DFT results

GaB4AsP3Sb (P1); PBEsol; unit cell volume: 145.2 Å³; number of formula units Z: 1
Lu2C3N6 (R32); PET-MAD-S 1.6 (machine-learned potential); volume of the unit cell (hexagonal axes, Z = 3): 504.4 Å³